With r²SCAN, we obtain for Cu3TaNbO8 [P1] a V/N of 11.5 Å³ per atom.
With r²SCAN, we obtain for Nb4MoIr5 [P4/mmm] a 4d orbital population per Nb atom (occupied states) of 4.2, a mean energy of the filled niobium 4d states measured from the Fermi level of -2.68 eV, a 4d orbital population per Mo atom (occupied states) of 5.1, a mean energy of the filled molybdenum 4d states measured from the Fermi level of -2.98 eV, a 5d orbital population per Ir atom (occupied states) of 7.9 and a mean energy of the filled iridium 5d states measured from the Fermi level of -3.26 eV.
With r²SCAN, we obtain for K3LiPb2O6 [C2/m] a hull distance of 0.0 meV per atom, an energy of cohesion of 3.69 eV atom⁻¹, a mass density of 5.94 g/cm³ and a formation enthalpy with spin-orbit coupling of -1.415 eV atom⁻¹.
With r2SCAN+U+rVV10, we obtain for Mn(SO4)2 [C2/m] a hull distance of 63 meV per atom and a mass density of 3.02 g/cm³.
With SCAN+rVV10, we obtain for RuRh2Zn [Cmmm] (remark: doubtful: it includes the strain energy of another functional's geometry) a formation energy per atom of -0.04 eV atom⁻¹.
Calculations on LuCrO4 [I41/amd] with r2SCAN+U yield a mass density of 6.39 g/cm³ and a ΔE vs. competing phases of -7 meV per atom.
With PET-OMat-S (machine-learned potential), we obtain for Cd2HgBeS4 [R3m] a V/N of 23.3 Å³ per atom.
With r2SCAN shifted to the HSE06 gap, we obtain for Bi6TeO12 [R-3] a zero-frequency electronic refractive index of 2.29, a high-frequency relative permittivity of 5.25, a 589 nm refractive index of 2.39, a birefringence Δn at long wavelengths of 0.076, a Δn at 589 nm of 0.089 and an Abbe number of 18.
Calculations on Cr2UTcO8 [Cmmm] with r2SCAN+U yield a 4d orbital population per Tc atom (occupied states) of 4.8, an occupied Tc 4d band centre relative to the VBM of -3.96 eV, a 2p orbital population per O atom (occupied states) of 4.8 and an occupied O 2p band centre relative to the VBM of -4.84 eV.
With r2SCAN+rVV10, we obtain for TbPO4 (100) [I41/amd] grown on MoTe2 (0001) [P63/mmc] a separation work of 0.412 J/m2, a shortest interatomic distance across the interface of 3.13 angstrom and a dipole potential step across the interface of 0.0939 eV.
Calculations on Cl_O in RbTmP4O12 [P21/c] (at (0.16, 0.71, 0.1) on a 4e lattice site) with r2SCAN with HSE06 band edges (remark: 4f levels left out) yield a (-/+) charge transition level above the VBM of 4.32 eV and a (-/+) charge transition level below the CBM of 3.26 eV.
With HSE06 + spin-orbit coupling, we obtain for mobile electrons in rhombohedral Ca3SiO5 a maximum power factor divided by relaxation time at 300 K of 2.8 ×10¹⁰ W/(m K² s), a maximum power factor divided by relaxation time at 600 K of 7.9 ×10¹⁰ W/(m K² s) and a maximum power factor divided by relaxation time at 900 K of 14 ×10¹⁰ W/(m K² s).
Calculations on LiNi4Cd8 [I4/mmm] with r²SCAN yield a relative mass increase Δm/m_0 for the first Mg uptake step of 2.5 %.
Calculations on Hf2PS [R3m] with r²SCAN yield an unscreened plasma frequency of 4.35 eV, a root-mean-square Fermi velocity of 4.72 ×10⁵ m/s, a bulk resistivity × electron mean free path of 12.6 ×10⁻¹⁶ Ω m², an ω_p,min of 4.04 eV, a highest plasma frequency ω_p in any direction of 4.90 eV and a product of bulk resistivity and mean free path (ρ_0λ) along the optimal axis of 9.76 ×10⁻¹⁶ Ω m².
With r²SCAN, we obtain for neutral Vac_Ni in Fe7Ni [Im-3m] (Ni-rich growth conditions) an E_f (unrelaxed) of 2.75 eV and a ΔM_tot of -1.4 Bohr magnetons.
Calculations on CaLaCoCu [Amm2] (same cell size and shape as CaLaIrCu) with HSE yield a theoretical E_g of 0.00 eV.